Simulation summary

At the DFT-r2SCAN level, BaZnO2 in P3121 shows a stiffness coefficient c11 of 139 GPa, a stiffness coefficient c12 of 74.6 GPa, a stiffness coefficient c13 of 69.3 GPa, a stiffness coefficient c33 of 135 GPa, a stiffness coefficient c44 of 42.4 GPa and a stiffness coefficient c14 of -0.7 GPa.
At the DFT-r2SCAN level, SrIn3Sn in Cmcm (remark: elastically unstable) shows a stiffness coefficient c11 of 52.1 GPa, a stiffness coefficient c12 of 30.1 GPa, a stiffness coefficient c13 of 39.2 GPa, a stiffness coefficient c22 of 61.7 GPa, a stiffness coefficient c23 of 29.6 GPa and a stiffness coefficient c33 of 46.7 GPa.
According to DFT-r2SCAN, HfZrNi4Al2 in P-6m2 has a stiffness coefficient c11 of 269 GPa, a stiffness coefficient c12 of 121 GPa, a stiffness coefficient c13 of 113 GPa, a stiffness coefficient c33 of 251 GPa and a stiffness coefficient c44 of 63.5 GPa.
At the DFT-r2SCAN level, HfCoPtZn in F-43m shows a stiffness coefficient c11 of 223 GPa, a stiffness coefficient c12 of 151 GPa and a stiffness coefficient c44 of 90.9 GPa.